We ran DFT (PBE) on CaB2 in P6/mmm and found that its energy of formation is -0.14 eV/atom.
When YSnTe2Se2 in P4/nmm is calculated with r2SCAN+rVV10, the energy of formation is -0.99 eV/atom.
When NaLiTe in P6_3mc is calculated with r2SCAN+rVV10, the energy of formation is -1.13 eV/atom.
We ran r2SCAN meta-GGA on CaNiGe in Pnma (no spin) and found that its energy of formation is -0.54 eV/atom.
We ran r2SCAN meta-GGA on NaCaAl4 in F-43m and found that its energy of formation is -0.16 eV/atom.
When WOCl3 in P42/mnm (no spin) is calculated with r2SCAN+rVV10, the energy of formation is -1.49 eV/atom. As measured, WOCl3 (phase not stated) has a formation enthalpy of -694.1 kJ/mol (single crystal).
When Hf2Nb2O9 in R-3m is calculated with DFT (PBE), the energy of formation is -2.95 eV/atom.
When Ti4CN3 in Pm-3m is calculated with DFT-LDA, the energy of formation is -1.91 eV/atom.
When Li4Ag2F11 in Amm2 is calculated with r2SCAN meta-GGA, the energy of formation is -2.04 eV/atom.
When Rb2ZrSCl4 in P4/mmm is calculated with r2SCAN meta-GGA, the energy of formation is -2.15 eV/atom.
We ran r2SCAN meta-GGA on LaAlMo2O6 in C2/m and found that its energy of formation is -2.62 eV/atom.
We ran vdW-DF3-opt2 on ZrSnTe in P4/nmm and found that its energy of formation is -0.73 eV/atom.